Simulation summary

Task: estimate the r²SCAN result for Co₄SbAs₃ (space group Pm).
Answer: volume of the unit cell 114.8 Å³, number of formula units Z 1 and volume per atom 14.35 Å³

Task: estimate the LDA result for Mg₂TeS (space group Cm).
Answer: volume of the unit cell 205.6 Å³ and number of formula units Z 2

Q: What does PBEsol give for TiPdNiGa intermetallic (space group F4̄3m)?
A: The volume of the unit cell (16 atoms) is 217.0 Å³ and the volume per atom is 13.56 Å³.

Q: What does r²SCAN give for Nb2S (space group P4/nmm)?
A: The volume of the unit cell (Z = 2) is 105.1 Å³ and the volume per atom is 17.51 Å³.

Q: What does PBEsol give for MgCdSnS₃ (magnesium cadmium tin sulfide) (space group Cm)?
A: The volume of the unit cell (Z = 2) is 244.6 Å³.

Q: What does PBE0 give for orthorhombic PtGe?
A: The volume of the unit cell is 130.1 Å³ and the number of atoms in the cell is 8.

Q: What does r²SCAN give for KGdHfO4 (space group Pnma)?
A: The volume of the unit cell is 405.7 Å³, the number of formula units Z is 4 and the volume per atom is 14.49 Å³.

Q: What does r²SCAN give for CuTlGeS₄ (space group I4̄)?
A: The volume of the unit cell is 323.5 Å³ and the number of atoms in the cell is 14.

Q: What does r²SCAN give for InF₃ (indium fluoride) (space group Pm3̄m)?
A: The volume of the unit cell is 71.19 Å³ and the number of formula units Z is 1.

Task: estimate the r²SCAN+U result for MnSeO₃ (space group Pnma).
Answer: volume of the unit cell 248.4 Å³ and number of atoms in the cell 20

Task: estimate the revTPSS result for BeCd₄Se₂Te₃ (space group Cm).
Answer: volume of the unit cell (20 atoms) 596.3 Å³ and volume per atom 29.82 Å³

Q: What does PBEsol give for AgZn2GaTe4 (space group I-42m)?
A: The volume of the unit cell (16 atoms) is 461.5 Å³ and the volume per atom is 28.84 Å³.